Calculated properties

compound	space group	case	method	remark	result
As6O24SrZr4	R-3	nitrogen substituting for oxygen (NO), Wyckoff site 18f, x = 0.01, y = 0.18, z = 0.09	r2SCAN with HSE06 band edges	-	zero phonon line (electron capture at charge 0) 3.61 eV; relaxation energy (electron capture at charge 0) 1.46 eV; mean phonon energy (electron capture at charge 0) 63 meV; lower bound on the Huang Rhys factor (electron capture at charge 0) 23.0; classical barrier to nonradiative capture (electron capture at charge 0) 0.79 eV; emission peak if radiative (electron capture at charge 0) 2.15 eV
Sr3Ga4O9	P-1	Li on Sr's site, site 2i at 0.06 0.05 0.19	r2SCAN with HSE06 band edges	-	zero phonon line (electron capture at charge 0) 2.90 eV; relaxation energy (electron capture at charge 0) 1.13 eV; mean phonon energy (electron capture at charge 0) 49 meV; lower bound on the Huang Rhys factor (electron capture at charge 0) 23.1; classical barrier to nonradiative capture (electron capture at charge 0) 0.69 eV; emission peak if radiative (electron capture at charge 0) 1.77 eV
InO3Y	P6_3cm	magnesium substituting for indium (MgIn)	r2SCAN with HSE06 band edges	-	zero phonon line (electron capture at charge 0) 2.45 eV; relaxation energy (electron capture at charge 0) 1.09 eV; mean phonon energy (electron capture at charge 0) 47 meV; lower bound on the Huang Rhys factor (electron capture at charge 0) 23.2; classical barrier to nonradiative capture (electron capture at charge 0) 0.43 eV; emission peak if radiative (electron capture at charge 0) 1.37 eV
Ba2LaO6Ta	P2_1/c	oxygen vacancy (VO), reduced coordinates (0.2, 0.0, 0.27), position 4e	r2SCAN with HSE06 band edges	further charges may be stable	zero phonon line (hole capture at charge +1) 3.59 eV; relaxation energy (hole capture at charge +1) 0.96 eV; mean phonon energy (hole capture at charge +1) 48 meV; lower bound on the Huang Rhys factor (hole capture at charge +1) 20.1; classical barrier to nonradiative capture (hole capture at charge +1) 1.80 eV; emission peak if radiative (hole capture at charge +1) 2.63 eV